DFT results

compound  space group  system  method  remark  result
BaCr₂O₅  Pmmn  under uniaxial strain of +3% in the [001] direction  HISS  doubtful: the result may have an error that comes from the set-up or the analysis  max. atomic spin moment ms 1.660 μ_B
InGa6P7  R3  neutral Ga vacancy (site 2 of 2), 28-atom cell, from the pure elements  SOGGA  doubtful: it includes the strain energy of another functional's geometry  defect formation enthalpy ΔHf 4.59 eV
CaZrO₃ (calcium zirconium trioxide)  Cmcm  mobile electrons  HSE06 + spin-orbit coupling  -  thermoelectric power (TEP) at 300 K with doping of 1e+18 per cubic centimetre -464 μV/K; thermoelectric power (TEP) at 300 K with doping of 1e+19 per cubic centimetre -269 μV/K; thermoelectric power (TEP) at 300 K with doping of 1e+20 per cubic centimetre -103 μV/K; thermoelectric power (TEP) at 300 K with doping of 1e+21 per cubic centimetre -35 μV/K
CdInPSe  R3m  (11-20) surface, 6.3 Å film  DFT (PBEsol)  -  VBM depth below vacuum 5.44 eV
Sr₂SnO₄ (distrontium stannate)  Cmce  Sr-site vacancy (V(Sr))  r²SCAN with HSE06 band edges  -  unpaired-spin count for q = +1 1; unpaired-spin count for q = 0 0.00; unpaired-spin count for q = -1 1; unpaired-spin count for q = -2 0.00
La₃PtCu₂In₃  P6̄2m  -  r2SCAN meta-GGA  -  mean interband ε″ (800–2500 nm) 33
CaCu₂O₄  Pmna  600 K  r2SCAN meta-GGA  -  grain-interior phonon thermal conductivity parallel to a at 100 nm grain size 5.2 W m-1 K-1; intragrain lattice thermal conductivity along b for a grain size of 100 nm 1.7 W m-1 K-1; phonon thermal conductivity in the c direction inside one 100 nm grain 3.9 W m-1 K-1
InSbSe  Cm  600 K  r²SCAN+rVV10  -  third- to second-order force ratio F3/F2 in percent at classical thermal displacements 26; Γ_4ph as a percentage of Γ_total for heat-carrying phonons 25; percentage contribution of tunneling to thermal conductivity 3